Calculated properties

SnAlZnSc (Pmmm, #47); r²SCAN; V_zz(Sc) -0.86 ×10²¹ V/m²; (V_xx − V_yy)/V_zz at the Sc site 0.00; magnitude of e²qQ/h at the Sc site 4.58 MHz; highest Sc NQR frequency 0.982 MHz; V_zz(Zn) 2.94 ×10²¹ V/m²; (V_xx − V_yy)/V_zz at the Zn site 0.98